{"compound": "LiNbO3-type FeScO3", "space_group": "R3c", "method": "r2SCAN+rVV10", "unit-cell volume (hexagonal axes) [Å³]": 322.2, "number of atoms in the cell": 30}
{"compound": "tetragonal Zn6AuPdIr4", "space_group": "I4/mmm", "method": "r2SCAN+SOC", "unit-cell volume [Å³]": 333.0, "number of formula units Z": 2}
{"compound": "InAl2As3", "space_group": "P3m1", "method": "DFT-PBEsol", "unit-cell volume [Å³]": 147.6, "number of formula units Z": 1}
{"compound": "Zr2N2Te", "space_group": "Immm", "method": "DFT-r2SCAN", "unit-cell volume (10 atoms) [Å³]": 196.6}
{"compound": "tetragonal MoGaO4", "space_group": "I4_1md", "method": "r2SCAN+U", "unit-cell volume (Z = 4) [Å³]": 254.6}
{"compound": "orthorhombic yttrium monoaluminate", "method": "DFT-r2SCAN", "unit-cell volume [Å³]": 203.5, "number of formula units Z": 4, "volume per atom [Å³]": 10.18}
{"compound": "orthorhombic Sr2GeSe2S2", "space_group": "Ama2", "method": "r2SCAN+rVV10", "unit-cell volume (28 atoms) [Å³]": 748.2}
{"compound": "RbKBa2P2", "space_group": "P-4m2", "method": "PET-OMat-S (machine-learned potential)", "unit-cell volume [Å³]": 233.5, "number of formula units Z": 1}